Task: estimate the r2SCAN result for the Ni 2p core level of Ni4Ge3Si in P21/m (reference: NiAl, in space group 221).
Answer: binding energy from the Fermi level 853.19 eV, binding energy shift 0.39 eV, initial state part of the shift 0.41 eV and screening part of the shift -0.02 eV

Q: What does r2SCAN give for the XPS Si 2p signal of Sm5Si3C in P6_3/mcm (reference: silicon, in space group 227)?
A: The binding energy from the Fermi level is 97.36 eV, the binding energy shift is -1.43 eV, the initial state part of the shift is -0.79 eV and the screening part of the shift is -0.64 eV.

Q: What does r2SCAN give for the In 3d core level of IrIn2 in Fddd (reference: indium, in space group 139)?
A: The binding energy from the Fermi level is 443.68 eV, the binding energy shift is -0.22 eV, the initial state part of the shift is -0.31 eV and the screening part of the shift is 0.09 eV.

Task: estimate the HSE06 result for the XPS Ni 2p3/2 signal of Ni2BaP2 in I4/mmm.
Answer: binding energy from the Fermi level 850.69 eV

Q: What does r2SCAN give for the XPS Al 2p signal of AlGa3Ca in I4mm (reference: aluminium, in space group 225)?
A: The binding energy from the Fermi level is 72.36 eV, the binding energy shift is -0.34 eV, the initial state part of the shift is -0.31 eV and the screening part of the shift is -0.03 eV.

Q: What does r2SCAN give for the W 4f core level of Ti3WN4 in Pm-3m (reference: tungsten, in space group 229)?
A: The binding energy from the Fermi level is 32.35 eV, the binding energy shift is 0.95 eV, the initial state part of the shift is 1.48 eV and the screening part of the shift is -0.54 eV.

Q: What does r2SCAN give for the XPS Mo 3d signal of tetragonal Mo5Si3 (reference: molybdenum, in space group 229)?
A: The binding energy from the Fermi level is 227.66 eV, the binding energy shift is -0.24 eV, the initial state part of the shift is -0.08 eV and the screening part of the shift is -0.16 eV.

Task: estimate the HSE06 result for the XPS In 3d5/2 signal of InCa2N in Cmcm.
Answer: binding energy from the Fermi level 440.93 eV

Task: estimate the r2SCAN result for the XPS Ti 2p signal of TaTi7N8 in Fm-3m (reference: titanium, in space group 194).
Answer: binding energy from the Fermi level 454.77 eV, binding energy shift 0.97 eV, initial state part of the shift 1.08 eV and screening part of the shift -0.11 eV

Task: estimate the r2SCAN result for the XPS Ti 2p signal of WTiN2 in P4/mmm (reference: titanium, in space group 194).
Answer: binding energy from the Fermi level 454.78 eV, binding energy shift 0.98 eV, initial state part of the shift 1.17 eV and screening part of the shift -0.19 eV

Task: estimate the HSE06 result for the XPS Sr 3d5/2 signal of Ru2CaSrSi4 in Pm.
Answer: binding energy from the Fermi level 131.04 eV

Q: What does r2SCAN give for the XPS Nb 3d signal of Nb5Te4 in I4/m (reference: niobium, in space group 229)?
A: The binding energy from the Fermi level is 203.39 eV, the binding energy shift is 1.09 eV, the initial state part of the shift is 1.25 eV and the screening part of the shift is -0.15 eV.

Q: What does r2SCAN give for the XPS Te 3d signal of TiNiTe2 in Pmna (reference: NiTe2, in space group 164)?
A: The binding energy from the Fermi level is 572.61 eV, the binding energy shift is -0.01 eV, the initial state part of the shift is -0.57 eV and the screening part of the shift is 0.55 eV.

Task: estimate the r2SCAN result for the XPS Ca 2p signal of orthorhombic perovskite RuCaO3 (reference: calcium, in space group 225).
Answer: binding energy from the Fermi level 345.11 eV, binding energy shift -1.09 eV, initial state part of the shift -2.91 eV and screening part of the shift 1.81 eV

Q: What does HSE06 give for the XPS Mg 2p3/2 signal of SnMgSr in Pnma (remark: The crystal has few states at the Fermi level, so the lifted electron may raise that level in the supercell, and the energy with it. In r2SCAN such crystals' lines lay up to 0.8 eV above those with the electron taken out)?
A: The binding energy from the Fermi level is 50.40 eV.

Q: What does r2SCAN give for the XPS Ti 2p signal of omega-Ti (reference: titanium, in space group 194)?
A: The binding energy from the Fermi level is 453.65 eV, the binding energy shift is -0.15 eV, the initial state part of the shift is -0.19 eV and the screening part of the shift is 0.04 eV.